Simulation summary

With HSE06, we obtain for the (0 0 1) face of FeLiO6Sn2 [#15] (5.5 Å film) (remark: not the ground state) a surface ionization energy of 7.42 eV. Calculations on Cl on O's site in Mg3Nb2O8 [Cmce] (site 8f at 0 0.0 0.24) with r²SCAN with HSE06 band edges (remark: further charges may be stable) yield a transition level above valence band (+1/0) of 4.75 eV.